First-principles data

Formula, Symmetry, Functional, E_g^DFT (half-Heusler) [eV]
ZrVSi, P4/nmm, the relaxation of a second structure type (r2SCAN), 0.00